First-principles data

Task: estimate the r2SCAN meta-GGA result for hexagonal Nb2Co3Ge (space group P63/mmc).
Answer: unit cell volume (Z = 2) 163.9 Å³ and volume per atom 13.66 Å³

Q: What does DFT (PBEsol) give for trigonal Ti5TaAl2C4 (space group P3m1)?
A: The volume of the unit cell is 150.2 Å³, the number of atoms in the cell is 12 and the volume per atom is 12.52 Å³.

Task: estimate the MACE-MPA-0 (machine-learned potential) result for orthorhombic Zn2GeO4 (zinc orthogermanate) (space group Cmmm).
Answer: unit cell volume (Z = 2) 154.0 Å³

Task: estimate the MACE-MPA-0 (machine-learned potential) result for Ta3WB4 (space group Pm).
Answer: unit cell volume (Z = 1) 89.02 Å³

Task: estimate the HSE06 hybrid DFT result for monoclinic NaCd2InSeS3 (space group Cm).
Answer: unit cell volume (Z = 2) 431.5 Å³ and volume per atom 26.97 Å³

Q: What does MACE-MPA-0 (machine-learned potential) give for orthorhombic TiCrH (space group Amm2)?
A: The volume of the unit cell is 59.59 Å³, the number of atoms in the cell is 6 and the volume per atom is 9.932 Å³.

Q: What does PBE+U give for monoclinic CoIn2MnO6 (space group P21/c)?
A: The unit cell volume is 220.8 Å³ and the number of atoms in the cell is 20.

Q: What does HSE06 hybrid DFT give for Y2(CN2)3 (space group R-3c)?
A: The cell volume V (hexagonal axes, 66 atoms) is 1072 Å³ and the volume per atom is 16.25 Å³.

Task: estimate the r2SCAN meta-GGA result for Rb2BaNb2O7 (space group I4/mmm).
Answer: conventional cell volume 371.0 Å³ and number of atoms in the cell 24

Q: What does PET-OMAD-S (machine-learned potential) give for trigonal MgZn2O3 (space group P3m1)?
A: The unit cell volume (Z = 1) is 71.05 Å³ and the volume per atom is 11.84 Å³.

Q: What does r2SCAN0 give for DyGG garnet?
A: The cell volume is 1814 Å³, the number of formula units Z is 8 and the volume per atom is 11.34 Å³.

Task: estimate the DFT (PBEsol) result for tetragonal ordered YTe0.5Se0.5 (space group P4mm).
Answer: unit cell volume 102.3 Å³ and number of atoms in the cell 4

Q: What does r2SCAN+rVV10 give for SnH3BrClF (space group Pnma)?
A: The unit cell volume is 577.4 Å³, the number of atoms in the cell is 28 and the volume per atom is 20.62 Å³.

Task: estimate the r2SCAN meta-GGA result for tetragonal Hf2OsH2 (space group I4/mmm).
Answer: cell volume 121.9 Å³ and number of formula units Z 2

Task: estimate the r2SCAN meta-GGA result for tetragonal ThPa3Hf2Si2N4 (space group I-4m2).
Answer: conventional cell volume (Z = 4) 769.9 Å³

Task: estimate the r2SCAN meta-GGA result for Zr2Ir3PtSi4 (space group P-4m2).
Answer: cell volume V 157.8 Å³ and number of formula units Z 1

Task: estimate the DFT (PBEsol) result for cubic ErS (erbium monosulfide) (space group Fm-3m) (remark: not the ground state).
Answer: cell volume V (8 atoms) 163.3 Å³

Q: What does TM give for tetragonal ordered Mg0.5Hg0.5Se (space group I-42d)?
A: The volume of the unit cell is 439.4 Å³ and the number of atoms in the cell is 16.

Task: estimate the r2SCAN meta-GGA result for rhombohedral BiSc2SbO6 (space group R3).
Answer: unit-cell volume (hexagonal axes, 30 atoms) 438.3 Å³

Task: estimate the r2SCAN meta-GGA result for LaScCu2Si2 (space group P-3m1).
Answer: cell volume V 110.2 Å³ and number of atoms in the cell 6

Q: What does rVV10 give for monoclinic C10H10F6IN2P (space group C2/m)?
A: The volume of the conventional unit cell is 708.1 Å³ and the number of atoms in the cell is 60.

Task: estimate the MACE-MPA-0 (machine-learned potential) result for triclinic Cu2CdGeSe2S2 (space group P1).
Answer: volume of the unit cell 177.7 Å³ and number of atoms in the cell 8

Task: estimate the DFT (PBEsol) result for trigonal Pd9CdIn2 (space group P-3m1).
Answer: unit cell volume (12 atoms) 187.1 Å³ and volume per atom 15.59 Å³

Task: estimate the SOGGA result for rhombohedral CaCu4P2 (space group R-3m).
Answer: unit-cell volume (hexagonal axes, Z = 3) 298.4 Å³ and volume per atom 14.21 Å³